First-principles data

formula & symmetry & case & functional & remark & result \\
\hline
BaGeAs2O8 & C2/m, No. 12 & +1.6% biaxial strain parallel to (001) & LAK & - & median energy of optical transitions 10.75 eV; E(ε) − E(0) 3.821 meV per atom; average in-plane normal stress (+ tensile, − compressive) 2.922 GPa \\
Ba2OBrF & P3m1, No. 156 & - & r2SCAN+SOC & - & valence-band spin-splitting energy 63 meV; spin-orbit-induced spin splitting in the conduction band 0.00 meV \\
Pt7Sb & Fm-3m & - & GFN1-xTB (tight binding) & - & minimum optical phonon frequency ω_min at the Γ point (imaginary modes negative) 61.49 cm^-1 \\
AgDy3GeS7 & P63, No. 173 & Mg atom occupying a Dy lattice site (MgDy) & r2SCAN with HSE06 band edges & further charges may be stable & number of unpaired electrons outside 4f shells in charge state 0 1; number of unpaired electrons outside 4f shells in charge state -1 0.00 \\
Sc2TeSe2 & Immm & - & r2SCAN+rVV10 and r2SCAN & - & Frohlich constant for electrons 0.804; conduction-band polaron binding energy 27 meV; electron polaron mass 0.61 m_0; Fröhlich coupling constant α for holes 0.587; hole polaron binding energy 20 meV; hole-polaron mass m_pol 0.28 m_0 \\
HgFr4P2 & R-3m, No. 166 & - & DFT (r2SCAN) & - & E_form -0.43 eV/atom \\
HfN(100) (Fm-3m)/HfO2(001) (P42/nmc) junction & - & - & r2SCAN+rVV10 & - & smallest cross-interface atomic separation 2.08 angstrom; dipole potential step across the interface -1.63 eV \\
W2ZnMgN4 & P-3m1, No. 164 & - & DFT (r2SCAN) & - & average Mg Bader charge 1.73 e; average Zn Bader charge 1.26 e; average W Bader charge 1.86 e; average N Bader charge -1.68 e \\
Co2Zn7Cd3CuTlS13 & Cm, No. 8 & - & DFT (r2SCAN) & - & cell volume per atom 20.7 Å^3/atom \\
Sr3P6O6N8 & P-3, No. 147 & T = 300 K & DFT (r2SCAN) & - & phonon thermal conductivity along the a axis 3.7 W/m·K; lattice thermal conductivity along the b axis 3.7 W/m·K; phonon thermal conductivity parallel to c 2.3 W/m·K \\
Zn2Co2La7 & Cmmm, No. 65 & - & DFT (r2SCAN) & - & ħω_p (intraband, unscreened) 2.99 eV; minimum Drude plasma frequency over polarization directions 2.77 eV; first (lowest) plasmon energy 10.37 eV; localized surface plasmon resonance quality factor −ε1/ε2 at 633 nm 0.14; solar absorptance of an opaque sample 40 %; T_lum (film thickness 10 nm) 24 % \\
α-Mg2C3 & - & - & MACE-MPA-0+D3(BJ) (machine-learned potential) & - & cell volume per atom 12.5 Å^3/atom \\